DFT results

r2SCAN predicts that BaAg<sub>5</sub>In<sub>2</sub> [#71] has a reflectivity for light of wavelength 450 nm of 67 %, a reflectivity for light of wavelength 550 nm of 77 %, a reflectivity for light of wavelength 633 nm of 79 % and a reflectivity for light of wavelength 650 nm of 78 %. r2SCAN gives ScAu<sub>6</sub>Si<sub>2</sub> [#123] (remark: metallic, and in good metals electrons carry most of the heat) a bulk-to-shear modulus ratio of 6.71, a v<sub>l</sub> of 3.48 km/s, a shear wave velocity of 1.23 km/s, an average elastic wave velocity v<sub>m</sub> of 1.39 km/s, a T<sub>D</sub> of 160 K and a glass limit of κ<sub>lat</sub> of 0.49 W/mK. r2SCAN+D3(BJ) predicts that NiNO<sub>2</sub>F<sub>6</sub> [#65] (at 1.5 GPa) has a volume per atom of 10.9 Å^3/atom. r2SCAN gives ZrAgCu [#187] a calculated bandgap energy of 0.00 eV.